Calculated properties

At the r2SCAN+rVV10 level, LaIrI [P-3m1] shows a C_abs/V of a small sphere in water (400–700 nm) of 11 μm²/μm³ and a C_abs/V of a small sphere in water (700–1350 nm) of 3.3 μm²/μm³.

At the r2SCAN meta-GGA level, Ag7Zn [Fm-3m] shows a C_abs/V of a small sphere in water (400–700 nm) of 35 μm²/μm³ and a C_abs/V of a small sphere in water (700–1350 nm) of 0.71 μm²/μm³.

According to r2SCAN meta-GGA, ZnAuPd [I4mm, No. 107] has a C_abs/V of a small sphere in water (400–700 nm) of 28 μm²/μm³ and a C_abs/V of a small sphere in water (700–1350 nm) of 2.9 μm²/μm³.

At the r2SCAN meta-GGA level, Al3PdCa3 [C2/m, No. 12] shows a C_abs/V of a small sphere in water (400–700 nm) of 33 μm²/μm³ and a C_abs/V of a small sphere in water (700–1350 nm) of 4.3 μm²/μm³.

At the r2SCAN meta-GGA level, Mo3C2 [R-3c] shows a C_abs/V of a small sphere in water (400–700 nm) of 13 μm²/μm³ and a C_abs/V of a small sphere in water (700–1350 nm) of 3.9 μm²/μm³.

At the r2SCAN meta-GGA level, Ni7Hf3P4 [C2/m, No. 12] shows a C_abs/V of a small sphere in water (400–700 nm) of 13 μm²/μm³ and a C_abs/V of a small sphere in water (700–1350 nm) of 4.7 μm²/μm³.

According to r2SCAN meta-GGA, AuSc [P2_1/m, No. 11] has a C_abs/V of a small sphere in water (400–700 nm) of 24 μm²/μm³ and a C_abs/V of a small sphere in water (700–1350 nm) of 4.7 μm²/μm³.

According to r2SCAN+rVV10, YbLaSe3 [Cmcm, No. 63] has a C_abs/V of a small sphere in water (400–700 nm) of 3.6 μm²/μm³ and a C_abs/V of a small sphere in water (700–1350 nm) of 4.1 μm²/μm³.

According to r2SCAN meta-GGA, IrSr2B10 [Pbam, No. 55] has a C_abs/V of a small sphere in water (400–700 nm) of 13 μm²/μm³ and a C_abs/V of a small sphere in water (700–1350 nm) of 9.4 μm²/μm³.

At the r2SCAN+rVV10 level, TiRhTe4 [C2/m, No. 12] shows a C_abs/V of a small sphere in water (400–700 nm) of 13 μm²/μm³ and a C_abs/V of a small sphere in water (700–1350 nm) of 4.4 μm²/μm³.

According to r2SCAN meta-GGA, In3MgBa2 [Fmmm, No. 69] has a C_abs/V of a small sphere in water (400–700 nm) of 24 μm²/μm³ and a C_abs/V of a small sphere in water (700–1350 nm) of 6.8 μm²/μm³.

According to r2SCAN meta-GGA, Ba2AuZn4Ge3 [P-4m2] has a C_abs/V of a small sphere in water (400–700 nm) of 13 μm²/μm³ and a C_abs/V of a small sphere in water (700–1350 nm) of 6.8 μm²/μm³.

At the r2SCAN meta-GGA level, GaInAgZr [Pmmm, No. 47] shows a C_abs/V of a small sphere in water (400–700 nm) of 13 μm²/μm³ and a C_abs/V of a small sphere in water (700–1350 nm) of 6.1 μm²/μm³.

According to r2SCAN meta-GGA, ZnCo3Hf2 [R-3m, No. 166] has a C_abs/V of a small sphere in water (400–700 nm) of 13 μm²/μm³ and a C_abs/V of a small sphere in water (700–1350 nm) of 4.2 μm²/μm³.

At the r2SCAN meta-GGA level, BeZr2As [P2_1/m, No. 11] shows a C_abs/V of a small sphere in water (400–700 nm) of 13 μm²/μm³ and a C_abs/V of a small sphere in water (700–1350 nm) of 6.3 μm²/μm³.

At the r2SCAN meta-GGA level, GaFeZr [Imma, No. 74] shows a C_abs/V of a small sphere in water (400–700 nm) of 15 μm²/μm³ and a C_abs/V of a small sphere in water (700–1350 nm) of 5.2 μm²/μm³.